Simulation summary

TiScC₂ in R3̄m, isolated Cu solute atom by DFT (r2SCAN) -> heat of solution of Cu 0.81 eV, heat of solution of Cu at saturation 0.83 eV, change of volume by one atom of Cu 11.2 Å³, excess of the heat at saturation over that from the element 0.02 eV